With r2SCAN+U, we obtain for CsTl2NpI8 (space group P-1, No. 2) an atomic volume of 44.9 Å3/atom.